Sr2AgAu4Al3 (space group P-4m2) was studied in r2SCAN meta-GGA, where its interband ε2 (0.5 eV) equals 90, its interband ε2 (0.75 eV) equals 51, its interband ε2 (1 eV) equals 34, its interband ε2 (1.25 eV) equals 26, its interband ε2 (1.5 eV) equals 28 and its interband ε2 (2 eV) equals 11.